Calculated properties

## zinc hafnium sulfide (ZnHfS<sub>3</sub>) (space group R-3), at 6 GPa
mBJ results
theoretical band gap: 2.12 eV

## bismuth indium oxide (BiInO<sub>3</sub>) (space group R3c)
r2SCAN meta-GGA results
elastic constant C33: 121.6 GPa
elastic constant C44: 35.59 GPa
Poisson's ratio (Hill average): 0.344
longitudinal speed of sound in a polycrystal: 4.061 km/s
transverse speed of sound in a polycrystal: 1.978 km/s
elastic Debye temperature: 271.3 K

## K2ZnH4 (space group Pnma), holes
r2SCAN with spin–orbit coupling results
highest power factor over relaxation time (300 K): 9.1 ×10¹⁰ W/(m K² s)
highest power factor over relaxation time (600 K): 14 ×10¹⁰ W/(m K² s)
highest power factor over relaxation time (900 K): 17 ×10¹⁰ W/(m K² s)

## cesium chromium fluoride (Cs<sub>2</sub>CrF<sub>6</sub>), (110) slab, about 13 Å thick, with H for the outermost F
HSE06 hybrid DFT results
ionization energy: 6.87 eV

## vanadium molybdenum telluride (VMo<sub>2</sub>Te<sub>6</sub>) (space group C2/m)
r2SCAN+rVV10 results
layer thickness between outermost nuclei: 4.07 Å
layer spacing in the crystal: 6.80 Å
shortest contact between layers: 3.90 Å

## thallium tantalum niobium oxide (Tl<sub>2</sub>TaNbO<sub>6</sub>) (space group R3)
HSE06 hybrid DFT results
volume: 20.5 Å³ per atom

## CoNi3Ge2 (space group P4mm)
PET-OMat-S (machine-learned potential) results
volume: 12.3 Å³ per atom

## K3Pm2TbS6 (space group C2/m)
r2SCAN+rVV10 results
electron mass (along b): 0.50 m_e
electron mass (along a): 0.50 m_e
electron mass (normal to the ab plane): 0.72 m_e

## ZrO<sub>2</sub> (110) (Pca2<sub>1</sub>) on an AlSb (110) (F-43m) substrate
r2SCAN+rVV10 results
work of separation: 1.12 J/m²
shortest distance across: 1.77 Å
interface dipole: -1.87 eV

## NiAs-type IrSn
DFT-LDA results
density of states within about 0.4 eV of the Fermi level: 0.447 states/eV per atom

## intermetallic La<sub>2</sub>RuZn<sub>6</sub> (space group C2/m)
r2SCAN meta-GGA results
volume: 19.4 Å³ per atom

## Sr<sub>4</sub>MgFe<sub>2</sub>O<sub>6</sub>S<sub>2</sub> (space group P-4m2), at 600 K
r2SCAN meta-GGA results
median free path (heat carriers): 11 nm
median speed (heat carriers): 2.7 km/s
median lifetime (heat carriers): 3.5 ps

## R-3m CaCN2(01-12) on R-3 ZnPdF6(01-12)
r2SCAN+rVV10 results
work of separation: 0.872 J/m²
shortest distance across: 2.09 Å
interface dipole: -2.97 eV

## YOF (space group Pnma)
r2SCAN meta-GGA results
percent change of axes for 1 percent of volume (a): 0.34
percent change of axes for 1 percent of volume (b): 0.29
percent change of axes for 1 percent of volume (c): 0.37

## Li<sub>3</sub>BS<sub>3</sub> (space group Pnma), N-for-S substitution, site 8d at 0.08 0.59 0.24, in the growth that favours it most
r2SCAN with HSE06 band edges results
formation energy with Fermi level in mid gap: 3.03 eV

## FeMoO4F (space group P4/nmm)
r2SCAN meta-GGA results
Curie Weiss temperature: -271 K

## lanthanum copper iron oxide (La<sub>2</sub>CuFeO<sub>6</sub>) (space group R-3), at 300 K
r2SCAN+U results
cubic forces at classical thermal displacements percent of harmonic: 15
four phonon percent of heat carrying phonons scattering: 16
tunnelling percent of conductivity: 17

## CuGaF6 (space group R-3)
r2SCAN and HSE06 results
strongest infrared line: 544 cm-1
strongest infrared line's intensity: 937 km/mol
total infrared intensity: 2485 km/mol
highest polar longitudinal frequency: 650 cm-1

## C18H32CdN6O6S2 (space group P-1)
r2SCAN+rVV10 results
field gradient Vzz (Cd): 8.32 ×10²¹ V/m²
field gradient's asymmetry (Cd): 0.91
field gradient Vzz (S): 0.34 ×10²¹ V/m²
field gradient's asymmetry (S): 0.46
quadrupole coupling size (S): 0.579 MHz
highest NQR line (S): 0.299 MHz

## rubidium sodium arsenide (RbNa<sub>2</sub>As) (space group Fm-3m)
SevenNet-l3i5 (machine-learned potential) results
bulk modulus: 22 GPa

## NaCl-type HoBi, free carriers (electrons)
HSE06 hybrid DFT results
Seebeck coefficient at 900 K (doping 1e+18 per cm³): -14 μV/K
Seebeck coefficient at 900 K (doping 1e+19 per cm³): -14 μV/K
Seebeck coefficient at 900 K (doping 1e+20 per cm³): -15 μV/K
Seebeck coefficient at 900 K (doping 1e+21 per cm³): -24 μV/K

## Ba3Pd9SbP2 (space group P-3m1)
r2SCAN meta-GGA results
volume: 22.0 Å³ per atom

## scandium niobium antimonide (ScNbSb) (space group I4/mmm)
r2SCAN meta-GGA results
interband ε2 (0.5 eV): 65
interband ε2 (0.75 eV): 42
interband ε2 (1 eV): 22
interband ε2 (1.25 eV): 23
interband ε2 (1.5 eV): 23
interband ε2 (2 eV): 20

## BiAsSe<sub>3</sub> (space group P2<sub>1</sub>/m), holes
r2SCAN with spin–orbit coupling results
remark: The undoped crystal's own electrons and holes change the coefficient by 10 μV/K or more up to 10¹⁸ per cm³ at 300 K, up to 10¹⁹ at 600 K and up to 10²⁰ at 900 K, and the second set's often at heavier doping and lower temperature too. Those values hang on the gap, and on giving electrons and holes the same relaxation time. r2SCAN usually makes a gap too narrow. HSE06 gives these bands a gap of 0.30 eV
Seebeck coefficient at 900 K (doping 1e+19 per cm³): 61 μV/K
Seebeck coefficient at 900 K (doping 1e+20 per cm³): 181 μV/K
Seebeck coefficient at 900 K (doping 1e+21 per cm³): 101 μV/K

## FeCo2B (space group Pnma), at 600 K
r2SCAN meta-GGA results
remark: metallic, and in good metals electrons carry most of the heat; the lattice part leaves out scattering by electrons, so may be too high
lattice thermal conductivity (a): 4.7 W/(m K)
lattice thermal conductivity (b): 5.4 W/(m K)
lattice thermal conductivity (c): 3.9 W/(m K)

## In (110) (I4/mmm) on a BN (110) (F-43m) substrate
r2SCAN+rVV10 results
remark: this method failed a lab check: work of separation
work of separation: 0.40 J/m²

## RuOF (space group P4<sub>2</sub>/m)
r2SCAN meta-GGA results
rms displacement along one axis at 298 K (Ru): 0.058 Å
rms displacement along one axis at 298 K (O): 0.074 Å
rms displacement along one axis at 298 K (F): 0.093 Å

## Si<sub>2</sub>H<sub>7</sub>NS (space group Cc), +1.5% biaxial strain in the (001) plane, other dimensions held
DFT-LDA results
electron effective mass: 0.57 electron masses

## C2H4LiO5P (space group P21/c), (001) surface, ending in H over LiO
r2SCAN+rVV10 results
surface energy: 0.46 J/m²

## Na4CdP2 (space group R-3m), at 300 K
r2SCAN+rVV10 results
frequency below which heat is carried in 100 nm grains (50%): 60 cm-1
frequency below which heat is carried in 100 nm grains (90%): 166 cm-1

## yttrium indium telluride (Y<sub>3</sub>In<sub>2</sub>Te<sub>6</sub>) (space group C2/m)
r2SCAN+rVV10 results
plasma frequency: 1.88 eV
rms Fermi velocity: 3.56 ×10⁵ m/s
resistivity times mean free path: 53.1 ×10⁻¹⁶ Ω m²
lowest plasma frequency: 1.61 eV
highest plasma frequency: 2.10 eV
resistivity times mean free path along best axis: 40.6 ×10⁻¹⁶ Ω m²

## tungsten nickel silicide (WNiSi) (space group Pnma)
r2SCAN meta-GGA results
mean Bader basin volume (W): 14.6 Å³
mean Bader basin volume (Ni): 11.4 Å³
mean Bader basin volume (Si): 11.6 Å³